Calculated properties

Q: What does PBE+D3(BJ) give for AgAu₃In₄N₄I₄ (#5)?
A: The unit cell volume (32 atoms) is 785.2 Å³.

Task: estimate the MACE-MPA-0 (machine-learned potential) result for NaTaO3 (R-3).
Answer: unit cell volume (hexagonal axes) 402.2 Å³ and number of atoms in the cell 30